Calculated properties

formula  symmetry  theory  lightness in the CIE L*a*b* color space  CIE 1976 a* coordinate  yellowness (b*)  chroma in the CIE L*a*b* colour space
NbRhIrZn  F-43m, cubic  DFT-r2SCAN  76  6  -4  7
WCr₃B₂  Fmm2, orthorhombic  DFT-r2SCAN  80  1  3  3
Yb₃Sn₅  Cmcm, orthorhombic  DFT-r2SCAN  84  -1  3  3
BaAg₃Si  I4mm, tetragonal  DFT-r2SCAN  79  0.00  -3  3
NbRh₄Pt₄  I4/mmm, tetragonal  DFT-r2SCAN  85  2  -3  4
LaPd₄ZnAl₂  R-3m, rhombohedral  DFT-r2SCAN  83  6  13  14
Sc₃InS  Pm-3m, cubic  DFT-r2SCAN  80  -4  7  8
CuBi₂  C2/m, monoclinic  r2SCAN+rVV10  86  -1  0.00  1
PdIn₆  P4/mmm, tetragonal  DFT-r2SCAN  94  0.00  1  1
CaLa5Ag6  Cmmm  DFT-r2SCAN  77  -7  9  11
SrZnSi  P6₃/mmc, hexagonal  DFT-r2SCAN  74  -4  18  19
Heusler Ru2MnGa  Fm-3m  DFT-r2SCAN  80  0.00  -1  1